perovskite potassium trifluorocuprate(II) [I4/mcm, #140]
functional: HSE06+D3
remark: in its own antiferromagnetic order
total spin moment: 0.00 μB/formula unit

ReRbF6 [R-3, #148]
functional: DFT-r2SCAN
remark: the magnetic order is undecided
total spin moment: 2.0 μB/formula unit

LaMg2Eu [Fm-3m, #225]
functional: DFT-r2SCAN
remark: another spin order may be lower
total spin moment: 7.65 μB/formula unit

Eu3Pd4Si4 [Immm]
functional: DFT-r2SCAN
total spin moment: 0.00 μB/formula unit

Sn2CrNaS6 [P-31m, #162]
functional: r²SCAN+rVV10
total spin moment: 0.00 μB/formula unit

BiIn2Ba [Cmcm, #63]
functional: r²SCAN+rVV10
total spin moment: 0.00 μB/formula unit

SnFeMn2 [F-43m, #216]
functional: MS-B86bl
remark: another spin order may be lower
total spin moment: 8.78 μB/formula unit

W2Co3Ge [P63/mmc]
functional: DFT-PBEsol
total spin moment: 0.00 μB/formula unit